With r²SCAN, we obtain for a-Zr54Ca46 (remark: a learned potential made the glass; the alloy has partly unmixed) a harmonic heat capacity (100 K) of 0.282 J/(g K), a harmonic heat capacity (150 K) of 0.325 J/(g K), a harmonic heat capacity (200 K) of 0.343 J/(g K), a harmonic heat capacity (250 K) of 0.352 J/(g K), a harmonic heat capacity (300 K) of 0.356 J/(g K) and a harmonic heat capacity (400 K) of 0.362 J/(g K).
With r²SCAN, we obtain for AgO8Ta3 in Ibam, No. 72 (remark: without LO-TO splitting) a top optical phonon of 863 cm-1.
Calculations on the (10-10) surface of In5AlAs6 in P31m (12.7 Å film) with r2SCAN+D3(BJ) yield a surface ionization energy of 5.2 eV.
With r²SCAN, we obtain for Ag4Sb2Sr in R-3m, No. 166 a net moment of 0.0 μB/atom.
Calculations on NOP in Cc, No. 9 with GGA-PBEsol yield a lowest optical phonon at the zone centre (negative if imaginary) of 209.6 cm⁻¹, a mean lattice thermal conductivity at 300 K of 42.42 W/(m K) and a mean lattice thermal conductivity at 300 K with a single isotope of each element of 42.46 W/(m K).
Calculations on RbGdS2 in R-3m with r2SCAN+rVV10 yield an elastic constant (C11) of 91.8 GPa, an elastic constant (C12) of 25.4 GPa, an elastic constant (C13) of 27.4 GPa, an elastic constant (C33) of 81.5 GPa, an elastic constant (C44) of 29.3 GPa and an elastic constant (C14) of 11.0 GPa.
With r²SCAN, we obtain for YAg2Zn5 in Immm a permittivity at 633 nm (ε1) of -13 and a permittivity at 633 nm (ε2) of 16.
With r2SCAN+U+rVV10, we obtain for BF6InV in P1, No. 1 an energy above hull of 146 meV/atom and a density of 3.44 g/cm³.